Computed values

## Te₅S [C2, monoclinic], temperature: 300, bands: hse06, carriers: holes, doping: 19
r²SCAN's bands fitted to HSE06's (with spin-orbit coupling) results
energy gap Eg of the band structure used, at the HSE06+SOC level: 0.71 eV

## Se₁₁S [C2, monoclinic]
r²SCAN's bands fitted to HSE06's (with spin-orbit coupling) results
energy gap Eg of the band structure used, at the HSE06+SOC level: 1.63 eV